Task: estimate the r2SCAN result for Li4YOsO6 (C2).
Answer: volume 10 Å³ per atom

Task: estimate the r2SCAN result for Hg2BeTe3 (Cc).
Answer: volume 30 Å³ per atom

Q: What does PBEsol give for AlB2P2As (I-4m2) (+1.5% biaxial strain parallel to (100))?
A: The volume is 15 Å³ per atom.

Task: estimate the LAK result for CuInSn (F-43m).
Answer: volume 23 Å³ per atom